ScAgCuAl in F$\bar{4}$3m was studied in MS1, where its unit cell volume (Z = 4) equals 259.6 Å³.
Within hybrid DFT (HSE06), Zn3H2I4 in Fdd2 is found to have a unit cell volume (Z = 8) of 2683 Å³.
LaCrSe$_{3}$ in Pnma was studied in r2SCAN+rVV10, where its unit cell volume equals 448.0 Å³ and its number of formula units Z equals 4.
La$_{3}$Mo$_{2}$WN$_{6}$ in C2/m was studied in HISS, where its unit cell volume (Z = 2) equals 339.8 Å³.
Within r2SCAN+SOC, Au4In7Cu in P-43m is found to have a unit cell volume (12 atoms) of 269.5 Å³ and a volume per atom of 22.46 Å³.
Within DFT (PBE), cubic gallium phosphide is found to have a unit cell volume (8 atoms) of 170.5 Å³.
Within PET-OMAD-S (machine-learned potential), In$_{2}$B$_{2}$PSbAs$_{2}$ in C2 is found to have a unit cell volume (Z = 2) of 320.9 Å³.
Within hybrid DFT (HSE06), PbTiGe$_{2}$O$_{7}$ in C2 is found to have a unit cell volume (Z = 2) of 285.0 Å³.
Within r2SCAN+rVV10, HgTe in Pa-3 is found to have a unit cell volume of 501.3 Å³, a number of atoms in the cell of 16 and a volume per atom of 31.33 Å³.
TaWTe$_{4}$ in Pmn2$_{1}$ was studied in r2SCAN+rVV10, where its unit cell volume equals 313.3 Å³, its number of formula units Z equals 2 and its volume per atom equals 26.11 Å³.
CuPt in P$\bar{6}$m2 was studied in DFT (r2SCAN), where its unit cell volume (Z = 1) equals 27.33 Å³.
Within vdW-DF-cx, NaAgZnSnS4 in I-4 is found to have a unit cell volume of 375.9 Å³ and a number of formula units Z of 2.
Ba$_{3}$Ti$_{2}$PbO$_{9}$ in Cmmm was studied in DFT (r2SCAN), where its unit cell volume equals 412.1 Å³ and its number of formula units Z equals 2.
BaAg2GeS4 in I-42m was studied in r2SCAN+rVV10, where its unit cell volume (16 atoms) equals 371.4 Å³.
Within DFT-LDA, SrAsNO$_{2}$ in P4/mmm is found to have a unit cell volume of 57.17 Å³, a number of formula units Z of 1 and a volume per atom of 11.43 Å³.
Within GFN1-xTB (tight binding), NbMoSe$_{4}$ in Cmm2 (remark: doubtful: it relaxed to a cell whose proportions differ from the given one's by over 8%) is found to have a unit cell volume of 223.9 Å³ and a number of formula units Z of 2.
Ga$_{2}$AlN$_{3}$ in P3m1 was studied in DFT (PBEsol), where its unit cell volume equals 66.41 Å³ and its number of formula units Z equals 1.
ZrCu$_{3}$ in P6$_{3}$/mmc was studied in DFT (PBEsol), where its unit cell volume (Z = 2) equals 113.4 Å³.
MgCdSe2 in P3m1 was studied in DFT (PBEsol), where its unit cell volume equals 108.8 Å³ and its number of formula units Z equals 1.
CuPbAsO$_{4}$ in P$\bar{1}$ was studied in DFT (PBEsol), where its unit cell volume (14 atoms) equals 211.4 Å³.
Within optB86b-vdW, KInO2 in R-3m is found to have a unit cell volume (hexagonal axes) of 175.0 Å³ and a number of formula units Z of 3.
Co$_{4}$GeAs in P$\bar{6}$m2 was studied in DFT (PBE), where its unit cell volume (6 atoms) equals 69.67 Å³.
LaBi3O6 in P1 was studied in DFT (r2SCAN), where its unit cell volume (Z = 3) equals 552.3 Å³.
LaGa$_{2}$ in Imma was studied in MACE-MPA-0 (machine-learned potential), where its unit cell volume (Z = 4) equals 279.2 Å³.
Ba$_{2}$SnTe$_{3}$ in C2/c was studied in hybrid DFT (HSE06), where its unit cell volume (Z = 4) equals 975.9 Å³.
Within r2SCAN+rVV10, HgTl$_{3}$Bi in I4mm is found to have a unit cell volume of 290.2 Å³ and a number of formula units Z of 2.
Within DFT (PBEsol), MnGa2Se4 in I-4 is found to have a unit cell volume (Z = 2) of 337.5 Å³.
YTaCu$_{2}$Si$_{4}$ in P4mm was studied in DFT (PBEsol), where its unit cell volume equals 124.0 Å³, its number of atoms in the cell equals 8 and its volume per atom equals 15.50 Å³.
Within r2SCAN+U, CaMn$_{2}$SnO$_{6}$ in R3 is found to have a unit cell volume (hexagonal axes, Z = 3) of 348.9 Å³.
Within SevenNet-l3i5 (machine-learned potential), titanium dioxide (TiO$_{2}$) in P3$_{1}$21 is found to have a unit cell volume (Z = 3) of 181.9 Å³ and a volume per atom of 20.21 Å³.
Within DFT (PBE), LaRu$_{3}$Si$_{2}$ in P6/mmm is found to have a unit cell volume of 101.2 Å³ and a number of formula units Z of 1.
Within rVV10, As3P in P-1 is found to have a unit cell volume (8 atoms) of 189.3 Å³.